Calculated properties

Q: What does r2SCAN+rVV10 give for LiH(100) (Fm-3m) on CaTe(100) (Fm-3m)?
A: The work of separation (WoS) is 0.350 J/m^2, the shortest interatomic distance across the interface is 2.41 angstrom and the interfacial dipole energy is -0.495 eV.

Q: What does DFT (PBEsol) give for rhombohedral Au2AgZn [R-3m]?
A: The electronic density of states near the Fermi level (within about 0.2 eV) is 0.255 states/eV per atom, the mean carrier speed at the Fermi energy is 11.72 10⁵ m/s, the VRH shear modulus G is 27.05 GPa, the isotropic Young's modulus in the Voigt–Reuss–Hill (VRH) scheme is 76.26 GPa, the c11 is 173.1 GPa and the c12 is 121.9 GPa.

Task: estimate the r2SCAN shifted to the HSE06 gap result for monoclinic Ca2LuBiO6 [P21/c].
Answer: zero-frequency electronic refractive index 2.01, optical permittivity ε_opt 4.05, n at 589 nm 2.07, zero-frequency electronic birefringence Δn(0) 0.018, birefringence at 589 nm 0.019 and Abbe's number 22

Q: What does r2SCAN+rVV10 give for NbAs(001) (I41md) on Pd2Ge(10-10) (P-62m)?
A: The shortest interatomic distance across the interface is 2.63 angstrom.

Task: estimate the DFT (r2SCAN) result for tetragonal ZrMnRu2 [P4/mmm].
Answer: absorption cross section per unit volume of a small sphere in water from 400 to 700 nm 9.9 μm²/μm³ and absorption cross section per unit volume of a small sphere in water from 700 to 1350 nm 5.0 μm²/μm³

Q: What does r2SCAN+rVV10 give for orthorhombic Sc3SiSe2 [Immm]?
A: The ρ_calc is 4.37 g/cm³, the formation energy with respect to competing phases is -1 meV atom⁻¹, the atomization energy per atom is 5.37 eV/atom and the density of states at the Fermi level is 0.31 per eV per atom.

Task: estimate the DFT-LDA result for BaGaO3 [Pm-3m].
Answer: cell volume per atom 12 Å³/atom

Q: What does r2SCAN + spin-orbit coupling give for electrons in chalcopyrite zinc silicon nitride?
A: The 900 K Seebeck coefficient when doped to 1e+18 carriers per cubic centimeter is -559 μV/K, the 900 K Seebeck coefficient when doped to 1e+19 carriers per cubic centimeter is -363 μV/K and the 900 K Seebeck coefficient when doped to 1e+20 carriers per cubic centimeter is -180 μV/K.

Q: What does DFT (r2SCAN) give for orthorhombic CsHgAuSe2 [Cmme]?
A: The r2SCAN band gap before spin-orbit correction is 1.60 eV.

Task: estimate the DFT (r2SCAN) result for orthorhombic HfTaZr [Imma].
Answer: electronic density of states near the Fermi level (within about 0.2 eV) 2.055 states/eV per atom

Q: What does DFT (r2SCAN) give for Li3ScAs2 [P-3m1]?
A: The cell volume per atom is 16 Å³/atom.

Task: estimate the r2SCAN+rVV10 result for Hf(10-11) (P63/mmc) on BaSnO3(110) (Pm-3m).
Answer: shortest interatomic distance across the interface 1.97 angstrom and interfacial dipole energy -0.00110 eV